First-principles data

When L12 Cu3Ag [Pm-3m] is calculated with DFT (r2SCAN), the E_above_hull is 101 meV atom⁻¹, the cohesion energy is 3.54 eV atom⁻¹, the total DOS at the Fermi energy is 0.29 per eV per atom, the Sommerfeld constant without mass enhancement is 2.72 mJ/(mol K²) and the D_calc is 9.58 g/cm^3.
When Ba2AgSn [Fm-3m] is calculated with DFT (r2SCAN), the E_above_hull is 101 meV atom⁻¹, the cohesion energy is 3.06 eV atom⁻¹, the total DOS at the Fermi energy is 0.88 per eV per atom, the Sommerfeld constant without mass enhancement is 8.32 mJ/(mol K²), the D_calc is 5.71 g/cm^3 and the SOC-corrected formation energy is -0.511 eV atom⁻¹.
We ran DFT (r2SCAN) on SrRh2Zn3 [P6/mmm] and found that its E_above_hull is 0.0 meV atom⁻¹, its cohesion energy is 3.31 eV atom⁻¹, its total DOS at the Fermi energy is 0.22 per eV per atom, its Sommerfeld constant without mass enhancement is 3.12 mJ/(mol K²) and its D_calc is 7.61 g/cm^3.
We ran DFT (r2SCAN) on Y2NiS [Cmcm] and found that its E_above_hull is 11 meV atom⁻¹, its cohesion energy is 5.29 eV atom⁻¹, its total DOS at the Fermi energy is 0.65 per eV per atom, its Sommerfeld constant without mass enhancement is 6.16 mJ/(mol K²) and its D_calc is 5.34 g/cm^3.
We ran DFT (r2SCAN) on Pt6Zn5In [Immm] and found that its E_above_hull is 27 meV atom⁻¹, its cohesion energy is 4.26 eV atom⁻¹, its total DOS at the Fermi energy is 0.19 per eV per atom, its Sommerfeld constant without mass enhancement is 5.4 mJ/(mol K²), its D_calc is 15.15 g/cm^3 and its SOC-corrected formation energy is -0.570 eV atom⁻¹.
We ran DFT (r2SCAN) on V6SnSi [Pm-3] and found that its E_above_hull is 48 meV atom⁻¹, its cohesion energy is 4.77 eV atom⁻¹, its total DOS at the Fermi energy is 1.05 per eV per atom, its Sommerfeld constant without mass enhancement is 19.92 mJ/(mol K²), its D_calc is 6.75 g/cm^3 and its SOC-corrected formation energy is -0.280 eV atom⁻¹.
When Mg2ZrZn6 [P6/mmm] is calculated with DFT (r2SCAN), the E_above_hull is 83 meV atom⁻¹, the cohesion energy is 2.16 eV atom⁻¹, the total DOS at the Fermi energy is 0.48 per eV per atom, the Sommerfeld constant without mass enhancement is 10.17 mJ/(mol K²) and the D_calc is 5.90 g/cm^3.
When Sr2MgSbO6 [R-3] is calculated with DFT (r2SCAN), the E_above_hull is 36 meV atom⁻¹, the cohesion energy is 4.97 eV atom⁻¹, the total DOS at the Fermi energy is 0.43 per eV per atom, the Sommerfeld constant without mass enhancement is 10.1 mJ/(mol K²), the D_calc is 5.43 g/cm^3 and the SOC-corrected formation energy is -2.474 eV atom⁻¹.
We ran DFT (r2SCAN) on Ti6MoCo5 [Cmmm] and found that its E_above_hull is 10 meV atom⁻¹, its cohesion energy is 5.13 eV atom⁻¹, its total DOS at the Fermi energy is 0.50 per eV per atom, its Sommerfeld constant without mass enhancement is 14.0 mJ/(mol K²) and its D_calc is 6.86 g/cm^3.
We ran DFT (r2SCAN) on Co2AsP [Pmn2_1] and found that its E_above_hull is 76 meV atom⁻¹, its cohesion energy is 4.26 eV atom⁻¹, its total DOS at the Fermi energy is 0.32 per eV per atom, its Sommerfeld constant without mass enhancement is 3.00 mJ/(mol K²) and its D_calc is 7.59 g/cm^3.
When Y7Hf [Fm-3m] is calculated with DFT (r2SCAN), the E_above_hull is 154 meV atom⁻¹, the cohesion energy is 4.25 eV atom⁻¹, the total DOS at the Fermi energy is 1.22 per eV per atom, the Sommerfeld constant without mass enhancement is 23.12 mJ/(mol K²), the D_calc is 5.22 g/cm^3 and the SOC-corrected formation energy is 0.154 eV atom⁻¹.
When Ca4ScSe5 [I4/mmm] is calculated with r2SCAN+rVV10, the E_above_hull is 46 meV atom⁻¹, the cohesion energy is 4.85 eV atom⁻¹, the total DOS at the Fermi energy is 0.22 per eV per atom, the Sommerfeld constant without mass enhancement is 5.1 mJ/(mol K²) and the D_calc is 4.08 g/cm^3.
When Ba4SrIn5Sn [P-6m2] is calculated with DFT (r2SCAN), the E_above_hull is 50 meV atom⁻¹, the cohesion energy is 2.92 eV atom⁻¹, the total DOS at the Fermi energy is 0.31 per eV per atom, the Sommerfeld constant without mass enhancement is 7.9 mJ/(mol K²), the D_calc is 5.66 g/cm^3 and the SOC-corrected formation energy is -0.633 eV atom⁻¹.
When HfIr2Zn [P4/mmm] is calculated with DFT (r2SCAN), the E_above_hull is 17 meV atom⁻¹, the cohesion energy is 6.31 eV atom⁻¹, the total DOS at the Fermi energy is 0.20 per eV per atom, the Sommerfeld constant without mass enhancement is 1.84 mJ/(mol K²), the D_calc is 17.04 g/cm^3 and the SOC-corrected formation energy is -0.774 eV atom⁻¹.
When BaHfAs2 [P63/mmc] is calculated with r2SCAN+rVV10, the E_above_hull is 0.0 meV atom⁻¹, the cohesion energy is 5.05 eV atom⁻¹, the total DOS at the Fermi energy is 0.15 per eV per atom, the Sommerfeld constant without mass enhancement is 1.40 mJ/(mol K²), the D_calc is 7.43 g/cm^3 and the SOC-corrected formation energy is -1.295 eV atom⁻¹.
We ran DFT (r2SCAN) on MgPd9Ga2 [P4/mmm] and found that its E_above_hull is 47 meV atom⁻¹, its cohesion energy is 4.14 eV atom⁻¹, its total DOS at the Fermi energy is 0.89 per eV per atom, its Sommerfeld constant without mass enhancement is 25.2 mJ/(mol K²) and its D_calc is 10.47 g/cm^3.
We ran DFT (r2SCAN) on MgNiGa [Imma] and found that its E_above_hull is 15 meV atom⁻¹, its cohesion energy is 3.44 eV atom⁻¹, its total DOS at the Fermi energy is 0.29 per eV per atom, its Sommerfeld constant without mass enhancement is 2.07 mJ/(mol K²) and its D_calc is 5.87 g/cm^3.
When Zr3Pt3ZnAl2 [Amm2] is calculated with DFT (r2SCAN), the E_above_hull is 0.0 meV atom⁻¹, the cohesion energy is 5.82 eV atom⁻¹, the total DOS at the Fermi energy is 0.51 per eV per atom, the Sommerfeld constant without mass enhancement is 10.80 mJ/(mol K²), the D_calc is 10.25 g/cm^3 and the SOC-corrected formation energy is -1.070 eV atom⁻¹.
When Mg8Au2Al [Imm2] is calculated with DFT (r2SCAN), the E_above_hull is 44 meV atom⁻¹, the cohesion energy is 2.47 eV atom⁻¹, the total DOS at the Fermi energy is 0.29 per eV per atom, the Sommerfeld constant without mass enhancement is 7.5 mJ/(mol K²), the D_calc is 4.70 g/cm^3 and the SOC-corrected formation energy is -0.288 eV atom⁻¹.
We ran DFT (r2SCAN) on Y3Pt12Sn [P4/mmm] and found that its E_above_hull is 1 meV atom⁻¹, its cohesion energy is 6.13 eV atom⁻¹, its total DOS at the Fermi energy is 0.62 per eV per atom, its Sommerfeld constant without mass enhancement is 23.4 mJ/(mol K²), its D_calc is 16.68 g/cm^3 and its SOC-corrected formation energy is -0.845 eV atom⁻¹.
We ran DFT (r2SCAN) on Ni3Sn2As2 [R-3m] and found that its E_above_hull is 117 meV atom⁻¹, its cohesion energy is 3.89 eV atom⁻¹, its total DOS at the Fermi energy is 0.63 per eV per atom, its Sommerfeld constant without mass enhancement is 10.29 mJ/(mol K²), its D_calc is 8.15 g/cm^3 and its SOC-corrected formation energy is -0.141 eV atom⁻¹.
We ran DFT (r2SCAN) on Au4Sn2GeBi [I4/mmm] and found that its E_above_hull is 91 meV atom⁻¹, its cohesion energy is 3.28 eV atom⁻¹, its total DOS at the Fermi energy is 0.44 per eV per atom, its Sommerfeld constant without mass enhancement is 8.32 mJ/(mol K²), its D_calc is 11.87 g/cm^3 and its SOC-corrected formation energy is 0.038 eV atom⁻¹.
When ZrTiIr [Imma] is calculated with DFT (r2SCAN), the E_above_hull is 0.0 meV atom⁻¹, the cohesion energy is 6.67 eV atom⁻¹, the total DOS at the Fermi energy is 0.72 per eV per atom, the Sommerfeld constant without mass enhancement is 5.07 mJ/(mol K²), the D_calc is 10.48 g/cm^3 and the SOC-corrected formation energy is -0.840 eV atom⁻¹.
We ran DFT (r2SCAN) on YBiPuO2 [I4mm] and found that its E_above_hull is 2 meV atom⁻¹, its cohesion energy is 5.83 eV atom⁻¹, its total DOS at the Fermi energy is 0.53 per eV per atom, its Sommerfeld constant without mass enhancement is 6.20 mJ/(mol K²), its D_calc is 9.31 g/cm^3 and its SOC-corrected formation energy is -2.769 eV atom⁻¹.
We ran DFT (r2SCAN) on NiIr2 [Immm] and found that its E_above_hull is 7 meV atom⁻¹, its cohesion energy is 6.31 eV atom⁻¹, its total DOS at the Fermi energy is 1.02 per eV per atom, its Sommerfeld constant without mass enhancement is 7.23 mJ/(mol K²), its D_calc is 18.81 g/cm^3 and its SOC-corrected formation energy is -0.019 eV atom⁻¹.
We ran DFT (r2SCAN) on Sc6As2PS3 [C2/m] and found that its E_above_hull is 9 meV atom⁻¹, its cohesion energy is 5.42 eV atom⁻¹, its total DOS at the Fermi energy is 0.37 per eV per atom, its Sommerfeld constant without mass enhancement is 10.3 mJ/(mol K²) and its D_calc is 4.01 g/cm^3.
We ran r2SCAN+U on Sr3LaMn4O10 [Pm] and found that its E_above_hull is 1 meV atom⁻¹, its total DOS at the Fermi energy is 0.08 per eV per atom, its Sommerfeld constant without mass enhancement is 3.2 mJ/(mol K²) and its D_calc is 5.60 g/cm^3.
We ran DFT (r2SCAN) on SrAu2Sn2 [P2_1/m] and found that its E_above_hull is 0.0 meV atom⁻¹, its cohesion energy is 3.62 eV atom⁻¹, its total DOS at the Fermi energy is 0.39 per eV per atom, its Sommerfeld constant without mass enhancement is 4.60 mJ/(mol K²), its D_calc is 9.48 g/cm^3 and its SOC-corrected formation energy is -0.598 eV atom⁻¹.
We ran DFT (r2SCAN) on AgIn2Sn [P-3m1] and found that its E_above_hull is 97 meV atom⁻¹, its cohesion energy is 2.68 eV atom⁻¹, its total DOS at the Fermi energy is 0.43 per eV per atom, its Sommerfeld constant without mass enhancement is 4.08 mJ/(mol K²), its D_calc is 7.34 g/cm^3 and its SOC-corrected formation energy is 0.047 eV atom⁻¹.
When La2AuIn3 [Pmm2] is calculated with DFT (r2SCAN), the E_above_hull is 25 meV atom⁻¹, the cohesion energy is 3.82 eV atom⁻¹, the total DOS at the Fermi energy is 0.63 per eV per atom, the Sommerfeld constant without mass enhancement is 8.94 mJ/(mol K²), the D_calc is 8.30 g/cm^3 and the SOC-corrected formation energy is -0.754 eV atom⁻¹.
When SrPtGe3 [I4mm] is calculated with DFT (r2SCAN), the E_above_hull is 0.0 meV atom⁻¹, the cohesion energy is 4.48 eV atom⁻¹, the total DOS at the Fermi energy is 0.30 per eV per atom, the Sommerfeld constant without mass enhancement is 3.50 mJ/(mol K²), the D_calc is 8.07 g/cm^3 and the SOC-corrected formation energy is -0.651 eV atom⁻¹.
When Zr2PdGa3 [Cm] is calculated with DFT (r2SCAN), the E_above_hull is 14 meV atom⁻¹, the cohesion energy is 4.72 eV atom⁻¹, the total DOS at the Fermi energy is 0.43 per eV per atom, the Sommerfeld constant without mass enhancement is 6.06 mJ/(mol K²) and the D_calc is 7.89 g/cm^3.